Formula; Symmetry; Theory; Result
Hf2CuGa3; R-3m; r2SCAN; "volume of the unit cell (hexagonal axes, 18 atoms) 287.8 Å³; volume per atom 15.99 Å³"
monoclinic GeO₉V₃; No. 9; r²SCAN+U; volume of the unit cell (52 atoms) 688.0 Å³
trigonal Cs₂F₆Ir; No. 164; PBEsol; volume of the unit cell (Z = 1) 166.5 Å³
trigonal AlAs₂B₃P₂; No. 156; r²SCAN+D3(BJ)-ATM+SOC; "volume of the unit cell (8 atoms) 115.8 Å³; volume per atom 14.48 Å³"
CdMg4Se5; I-4m2; SevenNet-0+D3(BJ) (machine-learned potential); "volume of the unit cell 529.6 Å³; number of atoms in the cell 20"
orthorhombic CrSbSe₃; No. 62; r2SCAN; "volume of the unit cell 485.0 Å³; number of formula units Z 4"
orthorhombic Al₅Co₂Th; No. 71; r2SCAN; volume of the unit cell (Z = 2) 261.1 Å³
orthorhombic Ag₂CaSi₄SrZn₂; No. 21; HSE06; "volume of the unit cell 384.8 Å³; number of formula units Z 2"
HoCu4Cd; F-43m; r2SCAN; "volume of the unit cell 361.0 Å³; number of atoms in the cell 24"
triclinic Al₂C₆Cl₁₀N₂S₄; No. 2; rVV10; "volume of the unit cell 519.2 Å³; number of formula units Z 1; volume per atom 21.63 Å³"
orthorhombic AlAsGa₂Sb₂; No. 44; PET-MAD-S 1.6 (machine-learned potential); "volume of the unit cell 322.7 Å³; number of formula units Z 2"
NaYMnO4; Pbcm; PBE+U; "volume of the unit cell 342.2 Å³; number of formula units Z 4"